* lanthanum tantalate (space group P2/c): r²SCAN, of the electrons alone, at long wavelengths double refraction 0.115, optical index n 2.083
* Rb₈AuI₄Br₃ (space group R3̄m): r²SCAN+rVV10 energy above the convex hull 20 meV atom⁻¹, E_coh 2.91 eV per atom, calculated density 3.82 g/cm3, ΔHf (incl. SOC) -1.595 eV per atom
* YPd₂Al₃ (space group P6/mmm), biaxially strained by -1.5% in the (101̄0) plane: r²SCAN density of states within about 0.2 eV of the Fermi energy 0.395 states/eV per atom, energy relative to the unstrained structure 6.764 meV atom⁻¹, mean biaxial stress (tension positive) -4.031 GPa
* Ni2Pt5Cu2 (space group C2/m): r²SCAN local magnetic moment on Ni 0.99 μ_B, local magnetic moment on Cu 0.03 μ_B
* ScTi2W2MoC6 (space group R3m): r²SCAN calculated density 8.98 g/cm3, decomposition energy (negative if stable) 33 meV atom⁻¹, E_coh 7.26 eV per atom, total DOS at the Fermi energy 0.23 per eV per atom
* Ca₄SbTe₂I (space group I4/mmm): r²SCAN+rVV10 DOS effective mass md* of the conduction band 0.58 m_e, effective conduction band density of states (300 K) 1.1e+19 cm⁻³, CB1–CB2 separation 0.00 eV, hole effective mass 0.67 m_e, hole density-of-states effective mass 0.76 m_e, effective density of states in the valence band at 300 K 1.7e+19 cm⁻³
* C₂H₄BrN₃ (space group P2₁/c): r²SCAN+rVV10 average electron effective mass 7.30 m_e
* UTcC₂(001) surface (space group Pnma), 11.0 Å thick: r²SCAN E_surf 2.7 J m⁻²
* Al₂WO₆ (space group P4₂/mnm), temperature: 300: r²SCAN c-axis lattice thermal conductivity at 300 K from the Boltzmann transport equation with r2SCAN 12.96 W m-1 K-1
* MgRh₂Zn₆ (space group C2/m): r²SCAN imaginary dielectric function ε2 (interband only) at 3 eV 13, imaginary dielectric function ε2 (interband only) at 5 eV 7.8
* Y2IrCu2 (space group C2/c): r²SCAN unscreened free-carrier plasma energy ħω_p 2.79 eV, lowest principal unscreened plasma frequency 2.19 eV, lowest bulk plasmon energy 13.34 eV, solar absorptivity of the opaque material 43 %, luminous transmittance of a 10 nm thick film 25 %, hyperbolic bandwidth 0.00 eV
* Ti₄GeSb₂ (space group I4/mcm): r²SCAN K0 91 GPa